Calculated properties

Within DFT (r2SCAN), WS₃ [Im3̄] is found to have a volume of the conventional unit cell (Z = 8) of 612.2 Å³.

Al₂SeS [R3m] was studied in PET-MAD-S 1.6+D3(BJ) (machine-learned potential), where its cell volume V (hexagonal axes) equals 279.3 Å³ and its number of atoms in the cell equals 12.

Within DFT (r2SCAN), RbHf2TaN4 [P63mc] is found to have a cell volume V (16 atoms) of 211.7 Å³.

Al₃InP₄S₁₂Se₄ [P1] was studied in DFT-PBEsol, where its unit-cell volume equals 560.7 Å³ and its number of formula units Z equals 1.

Within hybrid DFT (HSE06), MgZr₃Pt₂PdAl₂ [Amm2] is found to have a unit cell volume of 323.6 Å³, a number of formula units Z of 2 and a volume per atom of 17.98 Å³.

TaNb₆Pd [Pm3̄] was studied in BEEF-vdW, where its unit-cell volume equals 144.8 Å³ and its number of atoms in the cell equals 8.

3R-NbSe₂ was studied in rVV10, where its unit cell volume (hexagonal axes) equals 205.3 Å³, its number of formula units Z equals 3 and its volume per atom equals 22.81 Å³.

Within DFT-PBEsol, rock-salt RbI [Fm3̄m] is found to have a unit cell volume (8 atoms) of 389.2 Å³.

Within PET-OMAD-S (machine-learned potential), In₂Al₃PAs₄ [I4̄m2] is found to have a volume of the conventional unit cell of 486.4 Å³ and a number of atoms in the cell of 20.

PdPt₃S₄ [Fmmm] was studied in DFT-PBEsol, where its conventional cell volume (32 atoms) equals 586.4 Å³ and its volume per atom equals 18.32 Å³.

LiNi₄Cu₇ [P1̄] was studied in DFT (r2SCAN), where its cell volume equals 132.1 Å³, its number of atoms in the cell equals 12 and its volume per atom equals 11.01 Å³.

Within SCAN+rVV10, fluorite-type GeO₂ is found to have a unit cell volume of 106.3 Å³ and a number of atoms in the cell of 12.